DFT results

Crystal & Symmetry & Functional & Result \\
\hline
rhombohedral BaBe$_{2}$Cl$_{8}$Mn & R$\bar{3}$, rhombohedral & r2SCAN+U & conduction-band density-of-states effective mass 7.1 m₀; N$_{c}$ at 300 K 4.7e+20 cm⁻³; energy offset of the next same-spin conduction band 0.00 eV; opposite-spin CB edge relative to the overall CB minimum 0.40 eV; hole effective mass 3.8 m₀; density of states effective mass of holes 5.0 m₀ \\
cubic NiO$_{6}$RuSr$_{2}$ & Fm$\bar{3}$m, cubic & r2SCAN+U & spontaneous magnetization 0.39 T; electron spin polarisation at ε$_{F}$ 100 % \\
rhombohedral ordered In$_{0.5}$Al$_{0.5}$Sb & R3m, rhombohedral & DFT-r2SCAN & NLO coefficient d$_{powder}$ 116 pm/V; largest nonlinear optical coefficient d with fundamental and second harmonic polarised in the same direction 176 pm/V; Miller's delta 0.087 pm/V \\
monoclinic O$_{4}$PdRh & P2$_{1}$/c, monoclinic & DFT-r2SCAN & average net Bader charge per Pd atom 1.56 e; average net Bader charge per Rh atom 1.72 e; average net Bader charge per O atom -0.82 e \\